At the r²SCAN level, InGaAl2P3As in Cm (remark: without LO-TO splitting) shows a highest phonon wavenumber at q = 0 (without LO–TO splitting) of 419 cm^-1. According to r²SCAN+rVV10, C₃₀H₁₆Cl₂CuN₄O₄ in P1̄, #2 has a magnetisation μ0M of 0.020 T.